{"formula": "Mo1 S2 Se6 Ti2 Zr1", "sg": "C2", "xc": "r²SCAN+rVV10", "unit cell volume [Å³]": 531.6, "number of formula units Z": 2}
{"formula": "Ge2 S1 Te1", "sg": "P2₁/m", "xc": "r2SCAN", "unit cell volume [Å³]": 212.1, "number of formula units Z": 2}
{"formula": "ordered InSbSe₀.₅S₀.₅Te₂", "sg": "P2/m", "xc": "rVV10", "unit cell volume (10 atoms) [Å³]": 306.3, "volume per atom [Å³]": 30.63}
{"formula": "orthorhombic MgSiN2", "sg": "Pna21", "xc": "r2SCAN", "unit cell volume [Å³]": 169.6, "number of atoms in the cell": 16, "volume per atom [Å³]": 10.60}
{"formula": "Ag1 Al1 O8 S1 Se1", "sg": "Cm", "xc": "HSE06", "unit cell volume [Å³]": 321.3, "number of atoms in the cell": 24}
{"formula": "Al3 As3 Ga4 Sb4", "sg": "R3m", "xc": "r2SCAN", "unit cell volume (hexagonal axes) [Å³]": 1105, "number of atoms in the cell": 42}
{"formula": "N7 Na1 P4", "sg": "C2/c", "xc": "r2SCAN", "unit cell volume [Å³]": 528.0, "number of formula units Z": 4}
{"formula": "SrRhP", "sg": "P-6m2", "xc": "LAK", "unit cell volume (Z = 1) [Å³]": 66.52, "volume per atom [Å³]": 22.17}
{"formula": "chlorogermane", "sg": "Cmc2₁", "xc": "r²SCAN+D4", "unit cell volume [Å³]": 322.0, "number of formula units Z": 4}
{"formula": "RuVO5", "sg": "Cc", "xc": "r²SCAN+rVV10", "unit cell volume (Z = 4) [Å³]": 287.8, "volume per atom [Å³]": 10.28}
{"formula": "Ta4Os2Ge3", "sg": "Amm2", "xc": "r2SCAN", "unit cell volume (Z = 2) [Å³]": 286.0}
{"formula": "C2 Cr1 La2", "sg": "C2/m", "xc": "r2SCAN", "unit cell volume (Z = 4) [Å³]": 371.6}
{"formula": "Pd5AuGa6", "sg": "Cmmm", "xc": "r2SCAN", "unit cell volume (24 atoms) [Å³]": 358.3}
{"formula": "TiCoNi2H", "sg": "P4/mmm", "xc": "r2SCAN", "unit cell volume [Å³]": 47.10, "number of formula units Z": 1, "volume per atom [Å³]": 9.420}
{"formula": "Si6 W1 Zr2", "sg": "C222", "xc": "vdW-DF2", "unit cell volume (18 atoms) [Å³]": 299.1, "volume per atom [Å³]": 16.62}
{"formula": "As1 F6 Rb1 Tl2", "sg": "Fm3̄m", "xc": "HSE06", "unit cell volume (Z = 4) [Å³]": 823.9, "volume per atom [Å³]": 20.60}
{"formula": "Ag1 La1 Mg1 P2", "sg": "Cm", "xc": "HSE06", "unit cell volume [Å³]": 220.4, "number of formula units Z": 2}
{"formula": "As4 O8 Zr7", "sg": "P1̄", "xc": "SevenNet-l3i5 (machine-learned potential)", "remark": "doubtful: it relaxed to a cell whose proportions differ from the given one's by over 8%", "unit cell volume [Å³]": 315.9, "number of formula units Z": 1, "volume per atom [Å³]": 16.63}
{"formula": "C1 Lu3 Si1", "sg": "Pm3̄m", "xc": "r2SCAN", "unit cell volume [Å³]": 99.30, "number of atoms in the cell": 5, "volume per atom [Å³]": 19.86}
{"formula": "Mg2 Pd1", "sg": "P6₂22", "xc": "MACE-MPA-0 (machine-learned potential)", "unit cell volume [Å³]": 347.3, "number of atoms in the cell": 18}
{"formula": "Ge4 Ir6 Y1", "sg": "P6̄m2", "xc": "r2SCAN", "unit cell volume [Å³]": 172.2, "number of atoms in the cell": 11}
{"formula": "ZnSbCl7", "sg": "Fddd", "xc": "r²SCAN+rVV10", "unit cell volume (Z = 16) [Å³]": 3574}
{"formula": "ordered Si₀.₅Ge₀.₅", "sg": "P2₁/m", "xc": "GFN1-xTB (tight binding)", "unit cell volume (8 atoms) [Å³]": 184.9}
{"formula": "Mn1 Se8 Ti3", "sg": "R3̄m", "xc": "r²SCAN+rVV10", "unit cell volume (hexagonal axes) [Å³]": 806.8, "number of formula units Z": 3, "volume per atom [Å³]": 22.41}